Computed values

Compound, Space group, Functional, Result
Ti4GaSn, C2/m, HSE, calculated band gap 0.0 eV
Au1 Mg1 Pt1 Zr1, F-43m, r²SCAN, reflectance (450 nm) 39 %; reflectance (550 nm) 42 %; reflectance (633 nm) 51 %; reflectance (650 nm) 54 %
Ag2 Au4 Cd3, C2/m, r²SCAN, volume 19 Å³/atom
Ba4 Pu1 S6, R-3c, r2SCAN+rVV10 shifted to the HSE06 gap, refractive index at long wavelengths 2.25; electronic permittivity 5.05; refractive index at 589 nm 2.39; birefringence at long wavelengths 0.065; birefringence at 589 nm 0.094; onset of direct absorption at 1 per μm 2.57 eV